Calculations on Sr3B6O11F2 [P21] with r2SCAN meta-GGA yield a largest longitudinal piezoelectric stress constant of 0.24 C/m², an effective d33 along the optimum direction of 2.5 pC/N, a maximum piezoelectric strain constant in shear of 5.5 pC/N, a hydrostatic d coefficient magnitude of 1.1 pC/N, a largest longitudinal open-circuit electric field per unit uniaxial stress of 35.3 mV m/N and a largest squared thickness coupling factor of 0.6 %.

With r²SCAN+U, we obtain for FeGa2(PO4)3 [C2] a K/G of 1.44, a longitudinal elastic wave velocity (vl) of 4.52 km s⁻¹, a shear wave velocity of 2.71 km s⁻¹, a vm of 3.00 km s⁻¹, a Debye temperature (ΘD) of 378 K and a glass limit of κ_lat of 0.99 W m⁻¹ K⁻¹.

With r2SCAN meta-GGA, we obtain for Ba3Ge6O12N2 [P-3] a frequency of the highest polar LO mode of 882 cm^-1.

With r2SCAN meta-GGA, we obtain for Ca2Pd3CuAl4 [P-4m2] an enthalpy of formation of -0.67 eV atom⁻¹.